We ran r2SCAN+rVV10 on Al(OH)2At·2H2O [C2/c] and found that its n(Al 3p) per atom summed over filled states is 0.7, its occupied Al 3p band centre relative to the VBM is -5.34 eV, its n(O 2p) per atom summed over filled states is 5.1, its occupied O 2p band centre relative to the VBM is -4.83 eV, its n(H 1s) per atom summed over filled states is 0.4 and its occupied H 1s band centre relative to the VBM is -7.64 eV.
We ran r2SCAN meta-GGA on Rh4SiP [R-3m] and found that its atomic volume is 14.2 Å3/atom.
When Sc5Hf3C8 [R-3m] is calculated with SevenNet-l3i5 (machine-learned potential), the K0 is 175 GPa.
When K3NbO2Se2 [Fmm2] is calculated with HSE06 hybrid DFT, the GH is 8.40 GPa, the aggregate Young's modulus Y (VRH) is 21.13 GPa, the Poisson's ratio (Hill) is 0.258, the longitudinal sound velocity vl (polycrystalline) is 3.073 km s⁻¹, the transverse wave speed cT in a polycrystalline solid is 1.755 km s⁻¹ and the Debye temperature from elastic wave velocities is 185.9 K.